Simulation summary

- TiAu2Al [Fm-3m], (110) surface, 4.5 Å film: DFT-r2SCAN mean distance to the nearest neighbour 2.676 Å, distance between the film's outermost nuclei 2.538 Å, shortest distance between two atoms 2.632 Å
- LaY₄Au₅, (110)-cut slab, about 10 Å thick, with Cu for the outermost Au: DFT-PBEsol mean distance to the nearest neighbour 2.854 Å, height between the outermost atoms 7.632 Å, distance from a replaced site to the nearest atom of the rest of the film 2.791 Å
- In₂TeS₄ [C2/m], -2.25% biaxial strain in the (001) plane, other dimensions held: HSE06+D3 mean distance to the nearest neighbour 2.462 Å, shortest distance from S to its first shell of neighbours 2.392 Å, longest distance from S to its first shell of neighbours 2.560 Å
- VRu₈ [I4/mmm], on the lattice of VNi8: DFT-r2SCAN mean distance to the nearest neighbour 2.459 Å, mean distance from the Ru site to its 12 nearest neighbours 2.469 Å
- YbAl2Ge2, (0001) film, about 14 Å thick, with Ga for the outermost Al: DFT-PBEsol mean distance to the nearest neighbour 2.574 Å, height between the outermost atoms 11.28 Å, distance from a replaced site to the nearest atom of the rest of the film 2.440 Å
- CaCu4In [F-43m], +1.5% uniaxial strain along [001], other dimensions held: DFT-r2SCAN mean distance to the nearest neighbour 2.672 Å, shortest distance from Cu to its first shell of neighbours 2.517 Å, longest distance from Cu to its first shell of neighbours 2.571 Å
- Mg₂NiAg(110) surface [Fm-3m], 11.1 Å film: DFT-r2SCAN mean distance to the nearest neighbour 2.678 Å, distance between the film's outermost nuclei 9.151 Å, shortest distance between two atoms 2.564 Å
- Y₅N(11-20) surface [R-3m], 3.5 Å film: DFT-r2SCAN mean distance to the nearest neighbour 2.788 Å, distance between the film's outermost nuclei 2.045 Å, shortest distance between two atoms 2.200 Å
- CaAg₂GeS₄ [I222], +1.5% uniaxial strain along [100], other dimensions held: DFT-HSE06 mean distance to the nearest neighbour 2.378 Å, shortest distance from Ca to its first shell of neighbours 2.878 Å, longest distance from Ca to its first shell of neighbours 2.878 Å
- Lu₂C₃N₆ [C2/m], on the lattice of Y2C3N6: DFT-HSE06 mean distance to the nearest neighbour 1.422 Å, mean distance from the Lu site to its 7 nearest neighbours 2.426 Å
- InAlAs2 [P3m1], (11-20) surface, 12.4 Å film: DFT-HSE06 mean distance to the nearest neighbour 2.489 Å, distance between the film's outermost nuclei 11.14 Å, shortest distance between two atoms 2.415 Å
- Zr₂Al₃Ga [Fmmm]: DFT-r2SCAN (remark: doubtful) mean distance to the nearest neighbour 2.662 Å